Simulation summary

formula; symmetry; theory; unit cell volume [Å³]; number of formula units Z; volume per atom [Å³]
Zn2CuZr3; P4/mmm; GGA-PBEsol; 104.9; 1; 17.48